## indium(III) phosphide (InP), at 2 GPa
r2SCANh results
calculated band-gap energy: 1.77 eV
experiment: InP (cubic (-43m), F-43m) at ambient pressure: band gap 1.35 eV

## lead(II) bromide (PbBr2) in P-3m1, #164
rev-vdW-DF2 results
mass density: 5.74 g/cm3
experiment: PbBr2 (Pnma): density 6.66 g/cm³ (298 K)

## VP2O7 in P21, #4, element: Li
r2SCAN+U results
average binding energy of interstitial Li: 3.87 eV atom⁻¹
average Li intercalation voltage: 3.87 V
volumetric swelling on lithium uptake: 3.3 %
energy of the Li-filled structure relative to competing phases: -27 meV/atom
average voltage V_ave on Li uptake: 3.87 V

## barium hexafluoroplumbate (BaPbF6) in P1, #1
r2SCAN+rVV10 results
pressure dependence of the mean index of refraction d⟨n⟩/dP: 12.12 10⁻³ per GPa
largest stress-optical coefficient: 11.6 per TPa
max. AOFM for longitudinal acoustic waves: 10.35 10⁻¹⁵ s³/kg
maximum n⁷p²/(ρv) for Brillouin scattering: 107 10⁻⁹ m² s/kg

## Hg2UO4 in Cmmm, #65
HSE06 results
calculated minimum direct band gap: 3.20 eV

## GdOs2B2 in Fddd, #70
PBE results
formation energy: -0.45 eV atom⁻¹

## LiLaTc2O6 in R32
r²SCAN results
mean atomic volume: 11.7 Å^3/atom

## CsRb5O3 in Amm2
r²SCAN results
mass density: 4.54 g/cm3
formation energy with respect to competing phases: 46 meV/atom
cohesive energy (E_coh): 2.46 eV atom⁻¹

## Hf2B2O7 in C2/m, #12
PBE results
magnetization M: 0.00 μB/atom

## TlBaScBr6 in P21
r²SCAN results
magnetization M: 0.00 μB/atom

## BaPbF4 in P4/mmm
r²SCAN results
mean atomic volume: 18.5 Å^3/atom

## mercurous oxide (Hg2O) in P3121, #152
r2SCAN+rVV10 results
calculated band-gap energy: 0.36 eV